Within HSE, NaCaYF6 (space group P3) is found to have a unit cell volume (Z = 1) of 110.6 Å³.
y-YPS was studied in PET-OMat-S (machine-learned potential), where its unit cell volume equals 290.5 Å³ and its number of atoms in the cell equals 22.
Mg2Zn3SSe4 (space group R3m) was studied in PET-MAD-S 1.6 (machine-learned potential), where its unit cell volume (hexagonal axes) equals 702.9 Å³ and its number of atoms in the cell equals 30.
Within PET-OMAD-S (machine-learned potential), Cu3YP2 (space group P-3m1) is found to have a unit cell volume of 86.51 Å³ and a number of formula units Z of 1.
Within r²SCAN, Ru2MgO6 (space group P-31m) is found to have a unit cell volume (Z = 1) of 98.37 Å³.
Within GFN1-xTB (tight binding), Ga3In2BP6 (space group Pmm2) is found to have a unit cell volume (Z = 1) of 259.5 Å³ and a volume per atom of 21.63 Å³.
Within SevenNet-l3i5 (machine-learned potential), Fe8Co4SnGe3 (space group P-43m) is found to have a unit cell volume (16 atoms) of 195.7 Å³.
ZnAgAu2 (space group Cmmm) was studied in GGA-PBEsol, where its unit cell volume equals 129.6 Å³, its number of atoms in the cell equals 8 and its volume per atom equals 16.20 Å³.
thallium monochloride (space group F-43m) was studied in PET-OMAD-S (machine-learned potential), where its unit cell volume equals 343.1 Å³, its number of atoms in the cell equals 8 and its volume per atom equals 42.89 Å³.
Within DFT-LDA, α-cristobalite silicon(IV) oxide is found to have a unit cell volume (12 atoms) of 143.4 Å³.
PdZr (space group P4/nmm) was studied in rev-vdW-DF2, where its unit cell volume (Z = 2) equals 74.02 Å³ and its volume per atom equals 18.51 Å³.
Al4Co8ScZr3 (space group Pm-3m) was studied in HSE (remark: doubtful), where its unit cell volume equals 238.2 Å³ and its number of formula units Z equals 1.